Computed values

Crystal & Space group & Functional & Absorption coefficient at 589 nm from direct transitions [per μm] & Ideal solar cell efficiency for a 0.5 μm thick absorber with direct absorption only [%] \\
\hline
Cl$_{15}$CoTh$_{6}$ & Im$\bar{3}$m & r²SCAN+rVV10 shifted to the HSE06 gap & 12 & 32.9 \\
HgIr$_{2}$S$_{4}$ & Fd$\bar{3}$m & r²SCAN shifted to the HSE06 gap & 0.68 & 17.4 \\
Al4SbAs3 & P-43m & r²SCAN+rVV10 shifted to the HSE06 gap & 0.69 & 17.4 \\